{"formula": "Tl3Nb4O12", "sg": "R-3m, #166", "xc": "r2SCAN meta-GGA", "unit cell volume (hexagonal axes) [Å³]": 894.3, "number of formula units Z": 3, "volume per atom [Å³]": 15.69}